When Zn2Fe(PO4)2 (P-1, #2) (calculated at 300 K) is calculated with r2SCAN+U, the κL along a in a single 100 nm grain is 1.9 W/(m·K), the b-axis lattice thermal conductivity of a single 100 nm grain is 1.9 W/(m·K) and the lattice thermal conductivity along the c axis within a single 100 nm grain is 1.8 W/(m·K).
We ran r2SCAN+rVV10 on PtBi3 (Im-3, #204) and found that its colour parameter L* is 82, its CIELAB a* is 2, its b* is 2 and its C* value in CIELAB color space is 3.
When Pd5ZnSe (P4/mmm, #123) is calculated with DFT-PBEsol, the volume is 15.2 Å3/atom.
We ran r2SCAN+rVV10 on amorphous Zn56Ga26Sn18 oxide (remark: a learned potential made the glass; this method failed its lab check; its conductivities tend to be low) and found that its vibrational thermal conductivity at 100 K in the Allen–Feldman model is 0.473 W/(m·K), its vibrational thermal conductivity at 150 K in the Allen–Feldman model is 0.622 W/(m·K), its vibrational thermal conductivity at 200 K in the Allen–Feldman model is 0.721 W/(m·K), its vibrational thermal conductivity at 250 K in the Allen–Feldman model is 0.789 W/(m·K), its vibrational thermal conductivity at 400 K in the Allen–Feldman model is 0.893 W/(m·K) and its vibrational thermal conductivity at 500 K in the Allen–Feldman model is 0.924 W/(m·K).